Simulation summary

1. VKO3 [Pbcm]: r²SCAN specific isochoric heat capacity cv at T = 298 K 0.691 J/g·K
2. TiMn2Te4 [C2/m]: r²SCAN principal component of the electric field gradient at the manganese site -0.84 ×10²¹ V/m², asymmetry parameter of the electric field gradient at Mn 0.52, Mn quadrupolar coupling constant CQ (absolute value) 6.68 MHz, highest Mn NQR frequency 1.91 MHz, principal component of the electric field gradient at the titanium site -2.27 ×10²¹ V/m², asymmetry parameter of the electric field gradient at Ti 0.24
3. AlZnScY [F-43m]: r²SCAN C11 104 GPa, C12 57.2 GPa, C44 74.5 GPa
4. Mg2Sc6O [Fm-3m]: r²SCAN plasma energy 2.59 eV, rms Fermi velocity ⟨v_F²⟩^(1/2) 2.55 ×10⁵ m/s, ρ0λ product 20.4 ×10⁻¹⁶ Ω m², transport spin polarization Pt 34 %
5. I-42d AgGaSe2(103) on I-42d AgGaS2(103): r2SCAN+rVV10 (remark: not checked against measurements) valence band lineup (AgGaSe2 measured from AgGaS2) 0.38 eV, conduction band lineup (AgGaSe2 measured from AgGaS2) -0.38 eV
6. Au2La, thin (110)-oriented layer, about 8 Å thick, with Pt for the outermost Au: BEEF-vdW mean density of states in a window of roughly ±0.2 eV centred on EF 0.587 states/eV per atom
7. W5O2N6 [P63/mmc]: HSE06 magnetization M 0.0 μB per atom
8. AgMgCa2N [P4/mmm]: r²SCAN principal component of the electric field gradient at the calcium site -7.77 ×10²¹ V/m², asymmetry parameter of the electric field gradient at Ca 0.21, Ca quadrupolar coupling constant CQ (absolute value) 7.66 MHz, highest Ca NQR frequency 1.64 MHz, principal component of the electric field gradient at the magnesium site -4.79 ×10²¹ V/m², asymmetry parameter of the electric field gradient at Mg 0.00
9. AuYOTe [Cmme], on the lattice of YAuOSe: GW (G0W0@r2SCAN) calculated energy gap 0.4 eV
10. jeppeite (Ti6K2O13): HSEsol formation enthalpy -3.2 eV/atom
11. Bi2BaF12 [P1]: r2SCAN and r2SCAN+rVV10 (remark: signs depend on the cell's orientation) EO coefficient r33 -4.36 pm/V, EO coefficient r13 -3.73 pm/V, EO coefficient r23 -3.09 pm/V, EO coefficient r12 2.57 pm/V, EO coefficient r11 2.39 pm/V, EO coefficient r51 -1.81 pm/V
12. WLiCl6 [P1]: r2SCAN+U+rVV10 Pugh's ductility index (B/G) 1.59, longitudinal speed of sound 2.75 km s⁻¹, speed of sound (transverse waves) 1.61 km s⁻¹, mean sound speed 1.78 km s⁻¹, θD 186 K, minimum lattice thermal conductivity κ_min 0.41 W m⁻¹ K⁻¹
13. PtRhV2 [P4/mmm]: AM05 (remark: doubtful: it includes the strain energy of another functional's geometry) formation enthalpy -0.5 eV/atom
14. triclinic Ca5As3O12F apatite: r²SCAN calculated energy gap 5.1 eV
15. Zr4ScSe8 [R-3m], neutral vacant zirconium site (Va_Zr) (site 1 of 2), 26-atom cell, from the pure elements: PET-OMAD-S (machine-learned potential) formation energy E_f 2.7 eV
16. Ga2La4Si5 [P2/m]: r²SCAN absorption cross section per unit volume of a small sphere in water from 400 to 700 nm 15 μm²/μm³, absorption cross section per unit volume of a small sphere in water from 700 to 1350 nm 4.8 μm²/μm³
17. NbLa3O7 [Cmcm], p-type carriers: r2SCAN with spin–orbit coupling Seebeck coefficient at 900 K and a carrier concentration of 1e+18 cm⁻³ 763 μV K⁻¹, Seebeck coefficient at 900 K and a carrier concentration of 1e+19 cm⁻³ 565 μV K⁻¹, Seebeck coefficient at 900 K and a carrier concentration of 1e+20 cm⁻³ 368 μV K⁻¹, Seebeck coefficient at 900 K and a carrier concentration of 1e+21 cm⁻³ 177 μV K⁻¹
18. PdNb2Se4S2 [C2/m]: r2SCAN+rVV10 interband imaginary permittivity ε″ at 0.5 eV 13, interband imaginary permittivity ε″ at 0.75 eV 11, interband imaginary permittivity ε″ at 1 eV 6.6, interband imaginary permittivity ε″ at 1.25 eV 7.5, interband imaginary permittivity ε″ at 1.5 eV 5.9, interband imaginary permittivity ε″ at 2 eV 8.8
19. LiSrBiMoO6 [R3], (10-17) surface: r²SCAN (remark: may be polar) γ_surf 0.7 J/m2
20. TiO2 (101) (rutile structure)/Re (0001) interface: r2SCAN+rVV10 film–substrate separation 1.35 Å
21. wurtzite AlN [P63mc], carbon substitutional on nitrogen paired with a titanium substitutional on aluminum (C_N–Ti_Al): HSE06 (remark: C_N–Ti_Al(+4) may not be converged; C_N(+5) may not be converged) Eb (energy cost of separating the pair) for p-type limit, EF = Ev -1.36 eV
22. RhSeF [P3m1], p-type carriers: r2SCAN with spin–orbit coupling (remark: The undoped crystal's own electrons and holes change the coefficient by 10 μV/K or more up to 10¹⁸ per cm³ at 900 K, and the second set's often at heavier doping and lower temperature too. Those values hang on the gap, and on giving electrons and holes the same relaxation time. r2SCAN usually makes a gap too narrow. HSE06 gives these bands a gap of 1.67 eV) Seebeck coefficient at 600 K and a carrier concentration of 1e+18 cm⁻³ 582 μV K⁻¹, Seebeck coefficient at 600 K and a carrier concentration of 1e+19 cm⁻³ 385 μV K⁻¹, Seebeck coefficient at 600 K and a carrier concentration of 1e+20 cm⁻³ 198 μV K⁻¹, Seebeck coefficient at 600 K and a carrier concentration of 1e+21 cm⁻³ 75 μV K⁻¹
23. glassy Fe0.71Co0.18Nb0.11: r²SCAN (remark: a learned potential made the glass; some cells are partly ordered) harmonic cV at 500 K 0.400 J/g·K, harmonic cV at 600 K 0.404 J/g·K
24. Pt5Ni2V [Pbam]: r²SCAN formation enthalpy -0.3 eV/atom
25. Si0.46La0.41Ta0.13O1.86 glass: a learned potential density 4.861 g/cm^3, number density (ρN) 67.957 atoms/nm³, ⟨CN_cation⟩ 5.617
26. ReY2B6 [Pbam]: r²SCAN Y 4d PDOS at EF (states/eV/Y atom) 0.16, Re 5d PDOS at EF (states/eV/Re atom) 0.80, B 2p PDOS at EF (states/eV/B atom) 0.084
27. V2Mn3C3 [C2/m]: r²SCAN bulk modulus K 165 GPa
28. Sc2S [P-3m1]: PBEsol lowest zone-center optical phonon frequency (negative if imaginary) 179.9 1/cm
29. amorphous Al0.5Ti0.5O1.5N0.17/GaN gate stack: r2SCAN with hybrid band edges (remark: a learned potential made the glass) hole tunneling barrier 0.647 eV
30. MgTcBr6 [P-31m]: r2SCAN+rVV10 shifted to the HSE06 gap n∞ 2.14, electronic contribution to the dielectric constant 4.57, index of refraction at 589 nm 2.31, long-wavelength birefringence 0.092, birefringence Δn at 589 nm 0.117, threshold energy for direct absorption of 1 per micrometer 2.67 eV
31. MnTlLiBr4 [I-4]: r2SCAN with spin–orbit coupling magnetocrystalline anisotropy K 0.25 MJ/m³, E_MAE 0.35 meV per magnetic atom
32. Rb2C6O4Br2·2H2O [P21/c], p-type carriers: HSE06 with spin–orbit coupling Seebeck coefficient at 900 K and a carrier concentration of 1e+18 cm⁻³ 771 μV K⁻¹, Seebeck coefficient at 900 K and a carrier concentration of 1e+19 cm⁻³ 573 μV K⁻¹, Seebeck coefficient at 900 K and a carrier concentration of 1e+20 cm⁻³ 374 μV K⁻¹, Seebeck coefficient at 900 K and a carrier concentration of 1e+21 cm⁻³ 166 μV K⁻¹